Calculated properties

Formula & Space group & Functional & Result \\
\hline
NiFe & Cmmm, No. 65 & MEAM (force field) & unit-cell volume 138.2 Å³; number of formula units Z 6 \\
ZrCuPdAu & Pmmm, No. 47 & PBEsol & unit cell volume (4 atoms) 64.60 Å³ \\
hexagonal zinc selenide & - & RPBE+U & unit-cell volume (Z = 2) 95.31 Å³ \\
Li5ScCu2 & P4/mmm, No. 123 & PBE & unit cell volume (Z = 1) 138.2 Å³ \\
barium uranate(IV) & Imma, No. 74 & r²SCAN+U & unit cell volume 347.0 Å³; number of formula units Z 4 \\
Sr2OPo & P4/nmm, No. 129 & PBEsol & unit cell volume (Z = 2) 218.5 Å³ \\
Sr2HfNbO6 & P21/c, No. 14 & SevenNet-0 (machine-learned potential) & cell volume V (20 atoms) 274.5 Å³ \\
NbGeCSi & P3m1, No. 156 & PBEsol & cell volume V 64.50 Å³; number of formula units Z 1 \\
CuMg14VO16 & Pmmm, No. 47 & r²SCAN+U & unit-cell volume 299.8 Å³; number of formula units Z 1 \\
Ca2ZrTaO6 & Fm-3m, No. 225 & r²SCAN & unit-cell volume (40 atoms) 532.0 Å³ \\
Mo2Ge & P-31m, No. 162 & HSE06 & volume of the unit cell 164.8 Å³; number of atoms in the cell 9 \\
Mn4Si3 & I-43d, No. 220 & r²SCAN & cell volume V (28 atoms) 373.5 Å³ \\
LiYI4 & P2/m, No. 10 & LDA & unit cell volume 204.3 Å³; number of atoms in the cell 6; volume per atom 34.06 Å³ \\
WCrO4 & Immm, No. 71 & PBE & unit cell volume 257.5 Å³; number of atoms in the cell 24 \\
Nd2CoO4 & I4/mmm, No. 139 & r²SCAN & conventional cell volume 186.7 Å³; number of formula units Z 2; volume per atom 13.34 Å³ \\
Cs2KRbSe2 & P-4m2, No. 115 & HSE06 & cell volume V (6 atoms) 276.5 Å³ \\
HoPtGe2 & Immm, No. 71 & r²SCAN & unit cell volume (32 atoms) 610.6 Å³ \\
W3Mo2Ru3 & Pm, No. 6 & PBEsol & volume of the conventional unit cell (8 atoms) 118.8 Å³ \\
MgSc3Ti9N14 & R3, No. 146 & r²SCAN & cell volume (hexagonal axes, 81 atoms) 822.1 Å³; volume per atom 10.15 Å³ \\
ZnNi4O8 & R-3m, No. 166 & r²SCAN+U & unit-cell volume (hexagonal axes, 39 atoms) 410.3 Å³ \\
Sc4In2Al3GaN10 & Cm, No. 8 & SevenNet-l3i5 (machine-learned potential) & unit cell volume 430.3 Å³; number of formula units Z 2; volume per atom 10.76 Å³ \\
MgZr4O9 & I-4 & r²SCAN & unit cell volume 322.6 Å³; number of atoms in the cell 28 \\
delafossite silver indium oxide & R-3m, No. 166 & PBEsol & unit cell volume (hexagonal axes, Z = 3) 175.9 Å³ \\
AgBe2AlTe4 & I-42m, No. 121 & r²SCAN+rVV10 & unit cell volume (16 atoms) 418.9 Å³ \\